Calculated properties

Rb2TlAgBr4 in Cmcm; r²SCAN+rVV10; unit cell volume (Z = 4): 1143 Å³